Simulation summary

formula & symmetry & case & theory & remark & result \\
\hline
disilicon dinitride oxide & Cmc2$_1$, No. 36 & oxygen-oxygen pair (O$_{\mathrm{N}}$–O$_{\mathrm{N}}$) & PBE0 & the host may rearrange around O_N–O_N(0); the host may rearrange around O_N–O_N(-1) & acceptor ionization energy (0/−) 5.57 eV \\
Al$_2$CS & P$\bar{4}$m2, No. 115 & hydrogen interstitial & r2SCAN with HSE06 band edges & - & charge-state transition level (+/0) referenced to the VBM 1.15 eV; donor ionization energy (+/0) 0.04 eV \\
NaCl-type strontium sulfide & - & sodium substitutional on strontium & r2SCAN+rVV10 with HSE06 band edges & further charges may be stable & acceptor ionization energy (0/−) 0.51 eV; charge-state transition level (0/−) under the CBM 2.94 eV \\
cubic boron nitride & - & sulfur-oxygen pair (S$_{\mathrm{N}}$–O$_{\mathrm{N}}$) & PBE0 & - & charge-state transition level (2+/0) referenced to the VBM 4.71 eV \\
zinc oxide & P6$_3$mc, No. 186 & interstitial zinc & HSE06 & further charges may be stable & charge-state transition level (2+/+) referenced to the VBM 2.31 eV; charge-state transition level (2+/+) under the CBM 0.13 eV; charge-state transition level (+/0) referenced to the VBM 2.41 eV; donor ionization energy (+/0) 0.03 eV \\
O1-nickel dioxide & - & nickel-site vacancy & HSE06 & - & charge-state transition level (+/0) referenced to the VBM 1.63 eV; donor ionization energy (+/0) 0.85 eV; acceptor ionization energy (0/−) 2.07 eV; charge-state transition level (0/−) under the CBM 0.41 eV; charge-state transition level (−/2−) referenced to the VBM 2.35 eV; charge-state transition level (−/2−) under the CBM 0.13 eV \\
Ga$_4$TiO$_8$ & C2/m, No. 12 & silicon substitutional on gallium, site 4i at 0.46 0 0.29 & HSE06 & further charges may be stable & charge-state transition level (+/0) referenced to the VBM 3.62 eV; donor ionization energy (+/0) 0.65 eV \\
Cd2SeS & P-4m2 & interstitial H & r2SCAN+rVV10 with HSE06 band edges & further charges may be stable & charge-state transition level (+/−) referenced to the VBM 1.67 eV; charge-state transition level (+/−) under the CBM 0.09 eV \\
Hf$_2$N$_2$S & Immm, No. 71 & hafnium-site vacancy & HSE06 & - & charge-state transition level (2+/4−) referenced to the VBM 1.22 eV; charge-state transition level (2+/4−) under the CBM 1.98 eV \\
Mg$_2$Ge$_3$O$_8$ & C2/m, No. 12 & oxygen-site vacancy, site 8j at 0.11 0.23 0.87 & DD-RSH-CAM & further charges may be stable & charge-state transition level (2+/0) referenced to the VBM 4.87 eV; charge-state transition level (2+/0) under the CBM 2.34 eV; charge-state transition level (0/2−) referenced to the VBM 6.72 eV; charge-state transition level (0/2−) under the CBM 0.49 eV \\
double perovskite La$_2$MgPtO$_6$ & - & platinum antisite on the lanthanum site & HSE06 & - & charge-state transition level (2−/3−) referenced to the VBM 3.13 eV; charge-state transition level (2−/3−) under the CBM 0.77 eV \\
Ba$_2$SrAs$_4$ & Fdd2, No. 43 & tellurium substitutional on arsenic, site 16b at 0.09 0.33 1.0 & DD-RSH-CAM & - & charge-state transition level (+/0) referenced to the VBM 0.65 eV; donor ionization energy (+/0) 0.61 eV; acceptor ionization energy (0/−) 0.91 eV; charge-state transition level (0/−) under the CBM 0.35 eV \\